First-principles data

DFT-PBEsol gives AlBP2 (No. 115) a cell volume V (Z = 1) of 62.81 Å³. DFT (r2SCAN) predicts that Li2Ga7 (No. 8) has a cell volume V (Z = 4) of 680.0 Å³ and a volume per atom of 18.89 Å³.